First-principles data

formula & symmetry & method & average plasma frequency ω$_{p}$ [eV] \\
\hline
Tb$_{3}$ZrS$_{6}$ & Pnnm & r2SCAN+rVV10, from the Fermi surface & 1.94 \\